Simulation summary

[r²SCAN] sodium magnesium aluminum chloride (NaMgAlCl6) (space group P-31c): number of electrons in occupied 3p states per Al atom = 1.5, number of electrons in occupied 3p states per Cl atom = 5.6, band center ε_3p − E_VBM of occupied Cl states = -1.48 eV